DFT results

[r2SCAN+rVV10] tetragonal Y2Sb [P4/nmm]: net magnetization = 0.036 T, spin polarization of the density of states at the Fermi level = 21 %
[r²SCAN] orthorhombic Cs5PaF9 [Cmc2_1]: net magnetization = 0.034 T